Simulation summary

crystal, symmetry, theory, result
CuMo, No. 194, r2SCAN+SOC, unit cell volume (4 atoms) 60.23 Å³
Cu₂BaSrAs₂, No. 164, LDA, unit cell volume 132.8 Å³; number of formula units Z 1
ZnSn₃O₄, No. 42, LDA, unit cell volume (32 atoms) 524.7 Å³; volume per atom 16.40 Å³
Pd₆Sc₂B, No. 225, r2SCAN, unit cell volume 541.4 Å³; number of atoms in the cell 36